At the PET-MAD-S 1.6 (machine-learned potential) level, TiZrGe₂Sb₂ (P4mm) shows a unit-cell volume (6 atoms) of 120.2 Å³ and a volume per atom of 20.03 Å³.

At the DFT (r2SCAN) level, Ni₃S₂ (R32) shows a volume of the conventional unit cell (hexagonal axes) of 197.0 Å³ and a number of formula units Z of 3.

At the DFT-PBEsol level, PdNbZr₂ (P4/mmm) shows a unit cell volume of 74.84 Å³, a number of atoms in the cell of 4 and a volume per atom of 18.71 Å³.

At the DFT-PBE level, GaMn₃N (Pm-3m) shows a unit cell volume (Z = 1) of 53.54 Å³.